DFT results

VWCr (#63) was studied in r²SCAN, where its C11 equals 394 GPa, its C12 equals 169 GPa, its C13 equals 223 GPa, its C22 equals 449 GPa, its C23 equals 170 GPa and its C33 equals 403 GPa.

Within r²SCAN, Ce₂N₂Se (#164) is found to have a C11 of 185 GPa, a C12 of 85.8 GPa, a C13 of 71.8 GPa, a C33 of 187 GPa, a C44 of 69.5 GPa and a C14 of -6.8 GPa.

Within r2SCAN+rVV10, K₃InCl₆ (#14) is found to have a C44 of 12.1 GPa, a C55 of 9.8 GPa, a C66 of 8.8 GPa, a C15 of -0.8 GPa, a C25 of -0.6 GPa and a C35 of 0.1 GPa.

Within r2SCAN+rVV10, Te₂O₃F₂ (#2) is found to have a C44 of 27.0 GPa, a C55 of 27.7 GPa, a C66 of 33.3 GPa, a C14 of -3.4 GPa, a C15 of -5.7 GPa and a C16 of 5.1 GPa.

C₂₈H₁₈Cl₆ (#2) was studied in r2SCAN+rVV10, where its C24 equals 1.8 GPa, its C25 equals 0.0 GPa, its C26 equals -2.2 GPa, its C34 equals -2.8 GPa, its C35 equals 0.6 GPa and its C36 equals 0.8 GPa.

Within r2SCAN+rVV10, La₃RuTe (#62) is found to have a C44 of 25.8 GPa, a C55 of 24.4 GPa and a C66 of 24.5 GPa.

Within r²SCAN, BiPdO₃ (#11) is found to have a C44 of 67.5 GPa, a C55 of 40.8 GPa, a C66 of 49.0 GPa, a C15 of 23.5 GPa, a C25 of -5.3 GPa and a C35 of 23.7 GPa.

MnIn₂CrO₆ (#1) was studied in r2SCAN+U, where its C11 equals 322 GPa, its C12 equals 163 GPa, its C13 equals 125 GPa, its C22 equals 304 GPa, its C23 equals 114 GPa and its C33 equals 231 GPa.

YAuIn (#189) was studied in r²SCAN, where its C11 equals 157 GPa, its C12 equals 55.8 GPa, its C13 equals 78.1 GPa, its C33 equals 108 GPa and its C44 equals 63.3 GPa.

Within r²SCAN, Sc₄Pd₃Al (#123) is found to have a C11 of 151 GPa, a C12 of 85.0 GPa, a C13 of 88.2 GPa, a C33 of 131 GPa, a C44 of 50.3 GPa and a C66 of 56.1 GPa.

BaGe₃ (#139) was studied in r²SCAN, where its C11 equals 93.1 GPa, its C12 equals 14.3 GPa, its C13 equals 24.9 GPa, its C33 equals 111 GPa, its C44 equals 32.3 GPa and its C66 equals 37.6 GPa.

Within r²SCAN, Fe₃PtP₄ (#6) is found to have a C11 of 411 GPa, a C12 of 95.5 GPa, a C13 of 120 GPa, a C22 of 334 GPa, a C23 of 140 GPa and a C33 of 350 GPa.

PrNi2As2 (P4/nmm) was studied in r²SCAN, where its C11 equals 197 GPa, its C12 equals 85.8 GPa, its C13 equals 94.8 GPa, its C33 equals 204 GPa, its C44 equals 72.3 GPa and its C66 equals 48.3 GPa.

Within r²SCAN, Y2CoIrB2N2 (P-4m2) is found to have a C11 of 328 GPa, a C12 of 153 GPa, a C13 of 144 GPa, a C33 of 403 GPa, a C44 of 115 GPa and a C66 of 143 GPa.

Within r2SCAN+U, Mg2FeMoO6 (P1) is found to have a C24 of -9.6 GPa, a C25 of 2.1 GPa, a C26 of -5.5 GPa, a C34 of -2.9 GPa, a C35 of 10.1 GPa and a C36 of -2.7 GPa.

Within r²SCAN, MgFeCo₂C (#12) is found to have a C44 of 73.5 GPa, a C55 of 77.2 GPa, a C66 of 115 GPa, a C15 of -3.1 GPa, a C25 of 17.8 GPa and a C35 of -9.6 GPa.

Within r2SCAN+U, Mn3Cr3W2O16 (P1) is found to have a C44 of 65.4 GPa, a C55 of 58.2 GPa, a C66 of 74.1 GPa, a C14 of -0.1 GPa, a C15 of 0.2 GPa and a C16 of -0.5 GPa.

BaAu₂SnSeS₃ (#1) was studied in r2SCAN+rVV10, where its C44 equals 15.5 GPa, its C55 equals 17.5 GPa, its C66 equals 8.7 GPa, its C14 equals -0.7 GPa, its C15 equals -7.1 GPa and its C16 equals -2.1 GPa.

Li₃Zr₄F₁₉ (#2) was studied in r²SCAN, where its C45 equals 0.4 GPa, its C46 equals -8.9 GPa and its C56 equals -8.9 GPa.

Within r²SCAN, Mn₂P₂S₇ (#5) is found to have a C44 of 10.9 GPa, a C55 of 10.5 GPa, a C66 of 17.2 GPa, a C15 of -4.1 GPa, a C25 of 4.8 GPa and a C35 of 9.6 GPa.

Y₂CoNiGa₄ (#38) was studied in r²SCAN, where its C44 equals 36.1 GPa, its C55 equals 54.3 GPa and its C66 equals 92.9 GPa.

Ba₂Rh₂Ir₃B₄ (#69) was studied in r²SCAN, where its C44 equals 86.1 GPa, its C55 equals 78.5 GPa and its C66 equals 83.0 GPa.

Within r2SCAN+rVV10, C₁₄H₁₂CdN₄OS₂ (#15) is found to have a C44 of 9.6 GPa, a C55 of 12.6 GPa, a C66 of 8.3 GPa, a C15 of 8.0 GPa, a C25 of 2.4 GPa and a C35 of 7.0 GPa.

NiPt₃ (#166) was studied in r²SCAN, where its C11 equals 415 GPa, its C12 equals 188 GPa, its C13 equals 164 GPa, its C33 equals 351 GPa, its C44 equals 56.9 GPa and its C14 equals 19.0 GPa.

BaLa2Ge2S8 (Cc) was studied in r2SCAN+rVV10 and r2SCAN, where its C46 equals -2.0 GPa.

Within r²SCAN, Y₆SiP₂S₃ (#12) is found to have a C44 of 85.3 GPa, a C55 of 51.5 GPa, a C66 of 49.4 GPa, a C15 of 17.6 GPa, a C25 of -8.4 GPa and a C35 of -5.9 GPa.

Ti6Ta2Mo (P-3) was studied in r²SCAN, where its C11 equals 215 GPa, its C12 equals 135 GPa, its C13 equals 77.8 GPa, its C33 equals 278 GPa, its C44 equals 40.1 GPa and its C14 equals -4.1 GPa.

Within r²SCAN, TaMo₅ (#65) is found to have a C44 of 101 GPa, a C55 of 97.2 GPa and a C66 of 158 GPa.

Within r²SCAN, TaNiB₂ (#62) is found to have a C11 of 537 GPa, a C12 of 211 GPa, a C13 of 136 GPa, a C22 of 535 GPa, a C23 of 184 GPa and a C33 of 586 GPa.

Within r²SCAN, WN (tungsten mononitride) (#8) is found to have a C44 of 191 GPa, a C55 of 206 GPa, a C66 of 198 GPa, a C15 of 4.6 GPa, a C25 of 15.5 GPa and a C35 of 4.4 GPa.

Ca₄In₃Ge (#25) was studied in r²SCAN, where its C11 equals 61.0 GPa, its C12 equals 32.8 GPa, its C13 equals 29.9 GPa, its C22 equals 49.5 GPa, its C23 equals 17.8 GPa and its C33 equals 81.6 GPa.

Within r2SCAN+rVV10, BaSrNi (#11) is found to have a C11 of 22.7 GPa, a C12 of 7.5 GPa, a C13 of 6.5 GPa, a C22 of 45.5 GPa, a C23 of 4.7 GPa and a C33 of 29.8 GPa.